Computed values

At the PBEsol level, ordered Si0.5Sn0.5 (No. 156) (-2.25% equibiaxial strain in (0001)) (remark: doubtful: the gap is so narrow that the bands may be inverted) shows a hole mass (harmonic mean over directions) of 0.118 m_e. At the r2SCAN level, Nb2Ni12P7 (P-6) shows a plasma frequency of 2.08 eV, a rms Fermi velocity of 2.90 ×10⁵ m/s, a resistivity times mean free path of 34.8 ×10⁻¹⁶ Ω m², a lowest plasma frequency of 2.01 eV, a highest plasma frequency of 2.12 eV and a resistivity times mean free path along best axis of 33.3 ×10⁻¹⁶ Ω m². At the r2SCAN shifted to the HSE06 gap level, CuBF4 (P21/c) shows a refractive index at 589 nm (nearly perpendicular to the bc plane) of 1.46, a refractive index at 589 nm (along b) of 1.47 and a refractive index at 589 nm (at 7° from c) of 1.64. At the r2SCAN level, Sc2Rh3Ir3 (No. 47) shows an elastic constant (C11) of 322 GPa, an elastic constant (C12) of 197 GPa, an elastic constant (C13) of 184 GPa, an elastic constant (C22) of 313 GPa, an elastic constant (C23) of 190 GPa and an elastic constant (C33) of 327 GPa. At the r2SCAN+rVV10 level, C4H8N2O3 (No. 4) shows an electrons per atom (filled shells, C 2p) of 2.4, a band centre from the valence band top (filled shells, C 2p) of -5.32 eV, an electrons per atom (filled shells, H 1s) of 0.6, a band centre from the valence band top (filled shells, H 1s) of -6.34 eV, an electrons per atom (filled shells, O 2p) of 4.7 and a band centre from the valence band top (filled shells, O 2p) of -2.61 eV. At the r2SCAN+rVV10 level, glassy Ge2Te3 (remark: a learned potential made the glass) shows a harmonic heat capacity (100 K) of 0.188 J/(g K), a harmonic heat capacity (150 K) of 0.211 J/(g K), a harmonic heat capacity (200 K) of 0.221 J/(g K), a harmonic heat capacity (250 K) of 0.226 J/(g K), a harmonic heat capacity (300 K) of 0.229 J/(g K) and a harmonic heat capacity (400 K) of 0.232 J/(g K). At the HSE06 level, the (010) surface plane of In2CrTiF8 (No. 2) (terminated by a half layer of In over 2 F, from the bulk band edges) shows a surface electron affinity of 2.36 eV. According to r2SCAN+rVV10, CuTeSeCl (No. 14) has a rms displacement at 298 K (Se, a) of 0.113 Å, a rms displacement at 298 K (Se, b) of 0.134 Å, a rms displacement at 298 K (Se, c) of 0.128 Å, a rms displacement at 298 K (Cl, a) of 0.131 Å, a rms displacement at 298 K (Cl, b) of 0.148 Å and a rms displacement at 298 K (Cl, c) of 0.133 Å. According to r2SCAN+rVV10, KBaCu2Sb2 (No. 58) has a bulk modulus of 45 GPa. According to r2SCAN with spin–orbit coupling, conduction-band electrons in TlHgAsS3 (No. 64) has a highest power factor over relaxation time (with a coefficient of at least 100 microvolt per K, 300 K) of 4.0 ×10¹⁰ W/(m K² s). At the r2SCAN+rVV10 level, Hg2ZnTe3 (Cc) shows a volume of 32.3 Å³ per atom. According to HSE06, the (10-11) surface plane of MgCrF6 (No. 148) (terminated by a half layer of Mg over F, from the bulk band edges) has a surface ionization energy of 10.72 eV.